[r²SCAN, intrinsic part, bands filled at 300 K] PaNi2Ge2 (I4/mmm): spin Hall conductivity σ_SH from the r2SCAN meta-GGA = 143 ħ/e S/cm, r2SCAN spin Hall conductivity with spin polarization parallel to the spin current = 64 ħ/e S/cm